compound, symmetry, functional, result
ordered Zn0.25Cd0.75O, Pm-3m, GGA-PBEsol, elastic Debye temperature θD 371.5 K
BaAgZnSb2, P4/nmm, r²SCAN, density 6.61 g/cm^3; energy above the convex hull of competing phases 84 meV/atom; atomization energy per atom 2.83 eV/atom; DOS at the Fermi level 0.32 per eV per atom
10^19.6 cm⁻³ Na-doped SnSe from growth at 625 °C and anion share 0.7, -, VASP (PBEsol with hybrid band edges), base-10 logarithm of the hole concentration per cm³ 19.62; log₁₀(compensating charge density/cm⁻³) 16.16; common logarithm of the solubility per cubic centimeter 20.20; chemical-potential supersaturation -0.240 eV
RbSbF6 (rubidium hexafluoroantimonate), R-3, r²SCAN, density 4.13 g/cm^3; energy above the convex hull of competing phases -276 meV/atom
AgNbMoO6, P-1, r²SCAN, density 5.28 g/cm^3; energy above the convex hull of competing phases 30 meV/atom; atomization energy per atom 5.63 eV/atom
K2CN2 (potassium carbodiimide), C2/m, r²SCAN, computed bandgap 3.87 eV
cubic double perovskite barium yttrium ruthenate, -, GGA-PBE, density 6.29 g/cm^3; energy above the convex hull of competing phases -52 meV/atom; atomization energy per atom 5.81 eV/atom
La2CoGaO6, R-3, r2SCAN+U, elastic shear modulus 73 GPa; Young modulus 196 GPa